AlZnON [Pca21] by DFT-r2SCAN -> highest linear electro-optical (Pockels) coefficient 1.81 pm/V, largest product of the cubed refractive index and the Pockels coefficient 17.4 pm/V, maximum n³r/ε with ε along the applied field 1.86 pm/V
CaGa2O4 [Pna21] by DFT-r2SCAN -> highest linear electro-optical (Pockels) coefficient 1.00 pm/V, largest product of the cubed refractive index and the Pockels coefficient 6.10 pm/V, maximum n³r/ε with ε along the applied field 0.54 pm/V
Ag4CdGe2S7 [Cc] by DFT-r2SCAN -> highest linear electro-optical (Pockels) coefficient 5.08 pm/V, largest product of the cubed refractive index and the Pockels coefficient 92.2 pm/V, maximum n³r/ε with ε along the applied field 8.70 pm/V